DFT results

1T-palladium ditelluride, Cd_{Pd}, with 16.7% cadmium; rev-vdW-DF2; mean density of states in a window of roughly ±0.4 eV centred on EF 0.509 states/eV per atom